Simulation summary

B1 indium(II) selenide by optB88-vdW → volume of the conventional unit cell 207.6 Å³, number of atoms in the cell 8, volume per atom 25.95 Å³
tetragonal zirconium(IV) oxide by PBEsol → volume of the conventional unit cell 66.56 Å³, number of formula units Z 2
CdNSc<sub>3</sub> (Pm-3m, cubic) by MS1 → volume of the conventional unit cell 89.83 Å³, number of atoms in the cell 5
CNNaS (R3m, rhombohedral) by PBEsol → volume of the conventional unit cell (hexagonal axes) 235.7 Å³, number of formula units Z 3, volume per atom 19.64 Å³
Cd<sub>3</sub>HgS<sub>2</sub>Se<sub>2</sub> (R-3m, rhombohedral) by PBEsol → volume of the conventional unit cell (hexagonal axes) 510.0 Å³, number of formula units Z 3
lanthanum disulphide (Immm, orthorhombic) by N12 → volume of the conventional unit cell 307.5 Å³, number of atoms in the cell 12
C<sub>8</sub>H<sub>18</sub>N<sub>2</sub>S<sub>4</sub> (C2/m, monoclinic) by rVV10 → volume of the conventional unit cell (Z = 2) 690.0 Å³
GaHfRhRu (F-43m, cubic) by r²SCAN → volume of the conventional unit cell (Z = 4) 242.2 Å³
In<sub>2</sub>O<sub>4</sub>Ta (Imma, orthorhombic) by r²SCAN → volume of the conventional unit cell (Z = 4) 444.5 Å³, volume per atom 15.88 Å³
F<sub>8</sub>GeIr (P3<sub>1</sub>21, trigonal) by r²SCAN+rVV10 → volume of the conventional unit cell 356.1 Å³, number of atoms in the cell 30, volume per atom 11.87 Å³
B<sub>3</sub>Zr<sub>2</sub> (Cmcm, orthorhombic) by PBEsol → volume of the conventional unit cell 225.9 Å³, number of formula units Z 4
Ti6SiAs (Pm-3) by HSE06 → volume of the conventional unit cell 123.6 Å³, number of formula units Z 1